At the r2SCAN level, LaAu2Zn6 in P4/mmm, #123 shows a states at Fermi level with spin-orbit coupling of 0.32 per eV per atom. According to r2SCAN+rVV10, Na2SnCl6 in P2_1/c, #14 has a formation energy of -1.7 eV per atom. At the r2SCAN level, Ti2AgIn4 in I4/mmm, #139 shows a nearest neighbours (Ag–In) of 2.93 Å and a nearest neighbours (Ti–In) of 2.93 Å. At the r2SCAN level, A-type Lu2O3 in P-3m1, #164 (evaluated at temperature T = 300 K) shows a lattice thermal conductivity of 4.9 W/(m K), an isotopically pure lattice thermal conductivity of 4.9 W/(m K), a lattice thermal conductivity in 100 nm grains of 3.8 W/(m K), a lattice thermal diffusivity of 1.8 mm²/s, an isochoric heat capacity of 2.65 MJ/(m³ K) and a heat capacity weighted anharmonic linewidth percent of frequency of 3.8. Experimentally, Lu2O3 (Ia-3) has a thermal conductivity of 12.2 W/(m K) (undoped). According to r2SCAN+rVV10, hexagonal WN(0001) deposited on orthorhombic SrCO3(100) (remark: this method failed a lab check: work of separation) has a work of separation of 1.44 J/m². At the r2SCAN level, Y3AgAl2 in P4/mmm, #123 shows a permittivity at 633 nm (ε1) of 1.2 and a permittivity at 633 nm (ε2) of 25. According to rVV10, C12H12N2Te2 in P-1, #2 (external pressure of 6 GPa) has a mean electron effective mass of 0.64 electron masses. According to r2SCAN+rVV10, Na4Tb3YSe8 in R-3m, #166 has a volume of 25 Å³ per atom. According to r2SCAN+rVV10, CaSb2F12 in P-1 has a nearest neighbours (Sb–F) of 1.85 Å and a nearest neighbours (Ca–F) of 2.26 Å. According to r2SCAN + spin-orbit coupling, Ag2HgSiS4 in Pmn2_1, #31 (remark: The undoped crystal's own electrons and holes change the coefficient by 10 μV/K or more up to 10¹⁸ per cm³ at 900 K, and the second set's often at heavier doping and lower temperature too. Those values hang on the gap, and on giving electrons and holes the same relaxation time. r2SCAN usually makes a gap too narrow. HSE06 gives these bands a gap of 1.65 eV) has a undoped Seebeck coefficient with scattering by density of states (600 K) of -791 μV/K and a undoped Seebeck coefficient with scattering by density of states (900 K) of -532 μV/K. According to HSE06, double perovskite Ba2DyReO6 (remark: 4f levels left out) has a calculated least direct gap of 1.28 eV. At the r2SCAN+rVV10 with HSE06 band edges level, Co on Cd's site in zinc-blende CdTe in F-43m shows a transition level above valence band (0/-1) of 1.43 eV and a transition level below conduction band (0/-1) of 0.14 eV. At the PBEsol level, LaScNi2Sn2 in P-3m1 shows a lowest optical phonon at the zone centre (negative if imaginary) of 91.48 cm⁻¹, a resistivity from phonons at 300 K (in the basal plane) of 28.24 μΩ cm, a resistivity from phonons at 300 K (along c) of 33.41 μΩ cm, an electron-phonon coupling constant λ of 0.302 and an electrons' mean free path at 300 K of 6.840 nm. At the r2SCAN level, Sr2CuGa3Sn4 in P-4m2, #115 shows a field gradient Vzz (Sr) of -1.01 ×10²¹ V/m², a field gradient's asymmetry (Sr) of 0.06, a quadrupole coupling size (Sr) of 7.42 MHz, a highest NQR line (Sr) of 1.24 MHz, a field gradient Vzz (Cu) of -1.56 ×10²¹ V/m² and a field gradient's asymmetry (Cu) of 0.00. At the LDA level, Ga4As3Sb in R3m, #160 shows a lowest optical phonon at the zone centre (negative if imaginary) of 41.46 cm⁻¹. According to r2SCAN, a (10-1)-oriented surface of AlSiO3(OH) in P2_1/c, #14 (O termination above H) has an outer atoms move out from slab middle (O) of 0.05 Å. At the r2SCAN level, Y3CuS2 in Immm, #71 shows a field gradient Vzz (Cu) of 2.84 ×10²¹ V/m², a field gradient's asymmetry (Cu) of 0.23, a quadrupole coupling size (Cu) of 15.1 MHz, a highest NQR line (Cu) of 7.63 MHz, a field gradient Vzz (S) of -0.16 ×10²¹ V/m² and a field gradient's asymmetry (S) of 0.27. According to PET-MAD-S 1.6+D3(BJ) (machine-learned potential), Cu2SiO3 in Cmc21 (-0.8% biaxial strain in the (100) plane) has a lowest optical phonon at the zone centre (negative if imaginary) of 54.74 cm⁻¹. According to PBEsol + spin-orbit coupling, Zr2Ir in I4/mcm, #140 has a resistivity at 300 K (a) of 190 μΩ cm and a resistivity at 300 K (c) of 160 μΩ cm. According to r2SCAN+U, TiV5(PO4)6 in P1, #1 has an elastic constant (C44) of 58.5 GPa, an elastic constant (C55) of 53.4 GPa, an elastic constant (C66) of 57.7 GPa, an elastic constant (C14) of 4.8 GPa, an elastic constant (C15) of -6.1 GPa and an elastic constant (C16) of -3.4 GPa. According to HSE06, CoSn2O5(001) surface in Cmcm, #63 (O termination above SnO, from the bulk band edges) has a surface ionization energy of 6.9 eV. According to r2SCAN+rVV10 with HSE06 band edges, In on Hg's site in HgTe in P3221 (in the growth that favours it most) (remark: further charges may be stable) has a formation energy with Fermi level in mid gap of 0.40 eV. According to r2SCAN+rVV10, C20H30Li2N2O12 in P-1, #2 has a field gradient Vzz (Li) of -0.111 ×10²¹ V/m², a field gradient's asymmetry (Li) of 0.52, a quadrupole coupling size (Li) of 0.107 MHz, a highest NQR line (Li) of 0.056 MHz, a field gradient Vzz (N) of -8.86 ×10²¹ V/m² and a field gradient's asymmetry (N) of 0.38. According to HSE06 + spin-orbit coupling, electrons in CdMoTeO6 in P-421m has a highest power factor over relaxation time (300 K) of 26 ×10¹⁰ W/(m K² s), a highest power factor over relaxation time (600 K) of 48 ×10¹⁰ W/(m K² s) and a highest power factor over relaxation time (900 K) of 60 ×10¹⁰ W/(m K² s). According to r2SCAN + spin-orbit coupling, conduction electrons in half-Heusler HfPdSn (remark: The undoped crystal's own electrons and holes change the coefficient by 10 μV/K or more up to 10¹⁹ per cm³ at 600 K and up to 10²⁰ at 900 K, and the second set's often at heavier doping and lower temperature too. Those values hang on the gap, and on giving electrons and holes the same relaxation time. HSE06 gives these bands a gap of 0.57 eV) has a Seebeck coefficient at 300 K (doping 1e+18 per cm³) of -538 μV/K, a Seebeck coefficient at 300 K (doping 1e+19 per cm³) of -341 μV/K, a Seebeck coefficient at 300 K (doping 1e+20 per cm³) of -158 μV/K and a Seebeck coefficient at 300 K (doping 1e+21 per cm³) of -44 μV/K. At the r2SCAN+rVV10 level, PdS2 monolayer contacted by Au(100) shows a unrelaxed work of separation of 0.795 J/m², a spacing of 2.44 Å, a work function of the contact of 5.168 eV and a change of vacuum level on adding the sheet of -0.528 eV. At the r2SCAN+rVV10 level, 1T-PdSe2 shows a permittivity at 633 nm (ε1) of -9.2 and a permittivity at 633 nm (ε2) of 31. According to PBEsol, Sc4SiGe3 in P-1 (P-1 order with 50% unlike pairs) has a density of states within about 0.4 eV of the Fermi level of 0.515 states/eV per atom and an energy relative to the Cm order of -0.445 meV/atom. According to r2SCAN shifted to the HSE06 gap, Ca2MgRhO6 in C2/m, #12 has a refractive index at 589 nm (nearly perpendicular to the ac plane) of 2.93, a refractive index at 589 nm (at 58° from c) of 3.06 and a refractive index at 589 nm (at 24° from a) of 3.17. At the r2SCAN+U level, SrFe3(P2O7)2 in P2_1/c, #14 (evaluated at temperature T = 300 K) shows a lattice thermal conductivity of 3.0 W/(m K), an isotopically pure lattice thermal conductivity of 3.0 W/(m K), a lattice thermal conductivity in 100 nm grains of 2.3 W/(m K), a lattice thermal diffusivity of 1.3 mm²/s, an isochoric heat capacity of 2.32 MJ/(m³ K) and a heat capacity weighted anharmonic linewidth percent of frequency of 1.9. According to HSE06, Zr4AuGaN2 in P-6m2, #187 has a lowest optical phonon at the zone centre (negative if imaginary) of 66.24 cm⁻¹. At the r2SCAN level, Mg4Pd2In3 in C2/m, #12 (remark: metallic, and in good metals electrons carry most of the heat) shows a bulk over shear modulus of 2.10, a longitudinal sound speed of 4.24 km/s, a transverse sound speed of 2.29 km/s, a mean sound speed of 2.56 km/s, a Debye temperature of 280 K and a minimum lattice thermal conductivity of 0.66 W/(m K).